Calculated properties

InSiSe3 [R-3], neutral Se vacancy, Se-rich by HSE06+D3 => formation energy 2.64 eV